crystal & space group & method & result \\
\hline
rhombohedral NiBa$_2$Ge & R3m, #160 & GGA-PBEsol & volume of the conventional unit cell (hexagonal axes) 412.0 Å³; number of atoms in the cell 12; volume per atom 34.34 Å³ \\
rhombohedral IrRu & R$\bar{3}$m, #166 & r²SCAN & volume of the conventional unit cell (hexagonal axes, Z = 3) 83.57 Å³ \\
Ba2Cu3O4Cl2 & I4/mmm & PBE+D3 & volume of the conventional unit cell (22 atoms) 422.0 Å³ \\
In2SbAs & I-42d & PET-OMat-S (machine-learned potential) & volume of the conventional unit cell 527.0 Å³; number of formula units Z 4 \\
Ti7FeC6N2 & Fm-3m & r²SCAN & volume of the conventional unit cell 620.8 Å³; number of atoms in the cell 64 \\
Au2BiAlO4 & P-3m1 & r²SCAN & volume of the conventional unit cell 111.8 Å³; number of atoms in the cell 8 \\
rhombohedral NbBSe & R$\bar{3}$m, #166 & HSE06+D3(BJ) & volume of the conventional unit cell (hexagonal axes, Z = 6) 253.0 Å³ \\
monoclinic C$_{28}$H$_{32}$CdO$_9$ & C2, #5 & MACE-MPA-0+D3(BJ) (machine-learned potential) & volume of the conventional unit cell (140 atoms) 1378 Å³ \\
trigonal InHgCsF$_6$ & P312, #149 & MS-B86bl & volume of the conventional unit cell (Z = 1) 209.5 Å³; volume per atom 23.28 Å³ \\
γ-GaSe & R3m, #160 & PBE+D3(BJ) & volume of the conventional unit cell (hexagonal axes, Z = 6) 293.0 Å³ \\
tetragonal PbPd$_7$ & I4/mmm, #139 & GGA-PBEsol & volume of the conventional unit cell 247.3 Å³; number of atoms in the cell 16; volume per atom 15.45 Å³ \\
CoB & Pnma & optB88-vdW & volume of the conventional unit cell (8 atoms) 62.24 Å³; volume per atom 7.780 Å³ \\
tetragonal Sn$_3$Te & P4/mmm, #123 & MS0 & volume of the conventional unit cell (4 atoms) 116.9 Å³; volume per atom 29.23 Å³ \\
monoclinic ZnHg$_2$Be & P2$_1$, #4 & GGA-PBEsol & volume of the conventional unit cell (Z = 2) 142.0 Å³ \\
rhombohedral Be$_7$Cu$_5$Ni & R3m, #160 & r²SCAN & volume of the conventional unit cell (hexagonal axes, Z = 3) 361.9 Å³ \\
trigonal Ti$_2$TaC$_3$ & P$\bar{3}$m1, #164 & PET-OMat-S (machine-learned potential) & volume of the conventional unit cell (Z = 1) 63.40 Å³ \\